Calculated properties

[LAK] intermetallic VNb₂ in P3̄m1: volume of the conventional unit cell = 51.94 Å³, number of atoms in the cell = 3
[SOGGA11] intermetallic CaRuZn₂ in P4/mmm: volume of the conventional unit cell (Z = 1) = 74.81 Å³, volume per atom = 18.70 Å³
[PBE0] thallium copper protactinium fluoride Tl₁₁CuPa₄F₃₂ in Cm: volume of the conventional unit cell (96 atoms) = 1958 Å³, volume per atom = 20.40 Å³
[PET-OMat-S (machine-learned potential)] indium gallium antimonide In₂GaSb₃ in I4̄m2: volume of the conventional unit cell = 411.8 Å³, number of formula units Z = 2
[DFT-r2SCAN] KCrSe2 in R3m: volume of the conventional unit cell (hexagonal axes) = 283.2 Å³, number of atoms in the cell = 12
[DFT (LDA)] H₂As₂ZrO₆ in P3̄m1: volume of the conventional unit cell = 141.5 Å³, number of atoms in the cell = 11
[HSE06+D3] MnO₃Cl in Cmc2₁: volume of the conventional unit cell (Z = 4) = 384.9 Å³
[DFT-r2SCAN] lithium peroxide (Li₂O₂) in P6̄: volume of the conventional unit cell (Z = 7) = 227.9 Å³